First-principles data

copper scandium gallium oxide (Cu3ScGa2O6) (P63/mcm) was studied in r2SCAN+U, where its magnetic moment per formula unit equals 0.00 μB.
Within r²SCAN, high-pressure clinoenstatite (magnesium metasilicate) is found to have a magnetic moment per formula unit of 0.00 μB.
PuMgRuRh (F-43m) was studied in r²SCAN, where its magnetic moment per formula unit equals 4.21 μB.
sodium vanadium manganese hydride (Na2VMnH6) (P4/mnc) was studied in r2SCAN+rVV10, where its magnetic moment per formula unit equals 0.00 μB.
BiPdO2Cl (P4mm) was studied in r2SCAN+rVV10, where its magnetic moment per formula unit equals 0.00 μB.
Within PBEsol+SOC, fluorite neptunium dioxide is found to have a magnetic moment per formula unit of 2.67 μB.
Within AM05, Cs2RhClBr5 (I4mm) (remark: another spin order may be lower) is found to have a magnetic moment per formula unit of 1.10 μB.
Within r²SCAN, CuAl3TeS4 (P1) is found to have a magnetic moment per formula unit of 0.00 μB.
Within r2SCAN+rVV10, Cd2SbAs3 (C2) is found to have a magnetic moment per formula unit of 0.00 μB.
SbNiF6 (R-3) was studied in GGA-PBEsol (remark: another spin order may be lower), where its magnetic moment per formula unit equals 1.19 μB.
the Fe-Rh-Pd compound FeRh2Pd (P4mm) was studied in WC (remark: another spin order may be lower), where its magnetic moment per formula unit equals 2.84 μB.
Within BEEF-vdW, lithium rhenium chloride (LiReCl6) (C2/m) (remark: other calculations of this phase find no net moment) is found to have a magnetic moment per formula unit of 2.0 μB.
Ni7SnAs2 (I4/mmm) was studied in r²SCAN, where its magnetic moment per formula unit equals 0.00 μB.
Within r²SCAN, the Ca-Sc-Al compound Ca2ScAl3 (P63/mmc) is found to have a magnetic moment per formula unit of 0.49 μB.
Within r²SCAN, the Mo-Re compound Mo5Re (P21/m) is found to have a magnetic moment per formula unit of 0.00 μB.
calcium terbium yttrium nitride (CaTb3Y12N16) (R3m) was studied in r²SCAN (remark: 4f moments left out), where its magnetic moment per formula unit equals 0.00 μB.
Zr2FeRh (P4/mmm) was studied in mBEEF (remark: other calculations of this phase find no net moment), where its magnetic moment per formula unit equals 0.83 μB.
CuCdGeO4 (P4122) was studied in r2SCANh, where its magnetic moment per formula unit equals 0.00 μB.
the Cs-Rb-Pt compound CsRbPt (Pnma) was studied in r²SCAN, where its magnetic moment per formula unit equals 0.00 μB.
Ge3Te4 (Cmmm) was studied in r²SCAN, where its magnetic moment per formula unit equals 0.00 μB.
Within DFT-LDA, radium barium oxide (RaBaO2) (P-3m1) is found to have a magnetic moment per formula unit of 0.00 μB.
Within r2SCAN+rVV10, lanthanum aluminum germanide (La3AlGe3) (Imm2) (remark: the magnetic order is undecided) is found to have a magnetic moment per formula unit of 0.99 μB.
strontium gallium telluride (SrGa3Te4) (P-6m2) was studied in r2SCAN+rVV10, where its magnetic moment per formula unit equals 0.00 μB.
Fe4SnSe3S2 (C2/c) was studied in r2SCAN+rVV10, where its magnetic moment per formula unit equals 0.00 μB.